| crystal | space group | method | V0 (RPA) [Å3/atom] |
|---|---|---|---|
| BeB4O6(OH)2 | P21 | the RPA on the volume (on r²SCAN's orbitals) | 6.88 |